DFT results

Co2 La1 N1 P1 (space group #63) was studied in r²SCAN, where its interband ε2 (0.5 eV) equals 50, its interband ε2 (0.75 eV) equals 33, its interband ε2 (1 eV) equals 26, its interband ε2 (1.25 eV) equals 24, its interband ε2 (1.5 eV) equals 20 and its interband ε2 (2 eV) equals 12.

Within r²SCAN, D023-ZrGa₃ is found to have an interband ε2 (0.5 eV) of 27, an interband ε2 (0.75 eV) of 19, an interband ε2 (1 eV) of 26, an interband ε2 (1.25 eV) of 27, an interband ε2 (1.5 eV) of 27 and an interband ε2 (2 eV) of 36.

SrLa2MgRu (space group P4/mmm) was studied in r²SCAN, where its interband ε2 (3 eV) equals 9.0 and its interband ε2 (5 eV) equals 4.7.

In5 La1 Sc4 (space group #123) was studied in r²SCAN, where its interband ε2 (3 eV) equals 12 and its interband ε2 (5 eV) equals 11.

C1 Fe1 Y1 (space group #74) was studied in r²SCAN, where its interband ε2 (0.5 eV) equals 28, its interband ε2 (0.75 eV) equals 26, its interband ε2 (1 eV) equals 24, its interband ε2 (1.25 eV) equals 21, its interband ε2 (1.5 eV) equals 21 and its interband ε2 (2 eV) equals 13.

Sc1 Sn2 Zr2 (space group #127) was studied in r²SCAN, where its interband ε2 (0.5 eV) equals 54, its interband ε2 (0.75 eV) equals 35, its interband ε2 (1 eV) equals 31, its interband ε2 (1.25 eV) equals 29, its interband ε2 (1.5 eV) equals 17 and its interband ε2 (2 eV) equals 17.

Within r²SCAN, Al1 La5 Pd2 (space group #140) is found to have an interband ε2 (3 eV) of 7.6 and an interband ε2 (5 eV) of 5.9.

C1 Sc1 Se1 Y1 (space group #164) was studied in r²SCAN, where its interband ε2 (3 eV) equals 6.1 and its interband ε2 (5 eV) equals 8.5.